Task: estimate the DFT (r2SCAN) result for Fe4Co [I4/m].
Answer: total spin moment 12.44 μB per formula unit

Task: estimate the RPBE result for NaCrO2 [C2/m].
Answer: total spin moment 0.00 μB per formula unit

Q: What does DFT (r2SCAN) give for LiAgIn2Te4 [I-42m]?
A: The total spin moment is 0.00 μB per formula unit.

Q: What does r2SCAN+rVV10 give for RbNa5As2 [Immm]?
A: The total spin moment is 0.00 μB per formula unit.

Task: estimate the DFT (r2SCAN) result for Na2TlGdCl6 [R-3] (remark: the magnetic order is undecided).
Answer: total spin moment 7.0 μB per formula unit

Task: estimate the r2SCAN+rVV10 result for NbTi2VO8 [Cm] (remark: another spin order may be lower).
Answer: total spin moment 2.00 μB per formula unit

Task: estimate the DFT (r2SCAN) result for GaPu3S6 [Cmc21].
Answer: total spin moment 15.0 μB per formula unit

Task: estimate the r2SCAN+U+rVV10 result for RbMnTiO4 [P21/m].
Answer: total spin moment 0.00 μB per formula unit

Task: estimate the DFT (r2SCAN) result for SrSn2N2 [P-3m1].
Answer: total spin moment 0.00 μB per formula unit

Task: estimate the DFT (r2SCAN) result for PbCu3Ni4V16O48 [C2] (remark: the magnetic order is undecided).
Answer: total spin moment 9.00 μB per formula unit

Task: estimate the r2SCANh result for Ag14In6Ga7RhO28 [P-3].
Answer: total spin moment 0.00 μB per formula unit

Task: estimate the r2SCAN+rVV10 result for AgMo(PO4)F2 [P-1].
Answer: total spin moment 0.00 μB per formula unit

Task: estimate the DFT (PBE) result for SrCoSeO2 [P4/mmm].
Answer: total spin moment 0.00 μB per formula unit

Task: estimate the DFT (r2SCAN) result for FeCo6Pt7 [P4/mmm] (remark: another spin order may be lower).
Answer: total spin moment 18.32 μB per formula unit

Q: What does r2SCAN+rVV10 give for Ti6WO15 [P21/m]?
A: The total spin moment is 0.00 μB per formula unit.

Task: estimate the DFT-LDA result for CrAg3 [Pm-3m] (remark: another spin order may be lower).
Answer: total spin moment 4.41 μB per formula unit